LaMg2Ni9 (#166)
functional: r²SCAN
magnetic moment: 0.27 μB/atom

V2Zn4O (#166)
functional: r²SCAN
bulk modulus B: 113 GPa